DFT results

Calculations on TaTi2Mo3Al2 [C2] with r2SCAN+D3(BJ)-ATM yield a cell volume V of 251.7 Å³ and a number of atoms in the cell of 16.

With PET-MAD-S 1.6 (machine-learned potential), we obtain for Hf2ZrWC4 [C2/m] a cell volume V (16 atoms) of 191.3 Å³.

Calculations on SrCaAuP [Cm] with PET-OMat-S (machine-learned potential) yield a cell volume V of 479.5 Å³ and a number of formula units Z of 4.

Calculations on DyReB3 [P21/m] with GGA-PBE yield a cell volume V (Z = 2) of 111.8 Å³.

Calculations on ordered CsGeCl1.5Br1.5 [Cm] with DFT-LDA yield a cell volume V of 586.5 Å³, a number of atoms in the cell of 20 and a volume per atom of 29.33 Å³.

Calculations on Zn8SeTe7 [R3m] with MACE-MPA-0 (machine-learned potential) yield a cell volume V (hexagonal axes) of 1396 Å³ and a number of formula units Z of 3.

Calculations on Co2Al2S5 [P1] with r2SCAN+rVV10 yield a cell volume V of 1416 Å³ and a number of atoms in the cell of 72.

Calculations on Sn5Si3C4Ge4 [Cm] with GGA-PBEsol yield a cell volume V of 603.6 Å³ and a number of formula units Z of 2.

With rev-vdW-DF2, we obtain for TiGeSeTe3 [Cmc21] a cell volume V of 652.7 Å³ and a number of formula units Z of 4.

Calculations on NbNi3 [P63/mmc] with SevenNet-l3i5 (machine-learned potential) yield a cell volume V of 98.89 Å³, a number of atoms in the cell of 8 and a volume per atom of 12.36 Å³.

With r2SCAN+U, we obtain for Ba3Mn2O5F2 [I4/mmm] a cell volume V of 356.2 Å³, a number of atoms in the cell of 24 and a volume per atom of 14.84 Å³.

With r²SCAN, we obtain for La6BiSbSe6 [Cm] a cell volume V of 1022 Å³ and a number of formula units Z of 2.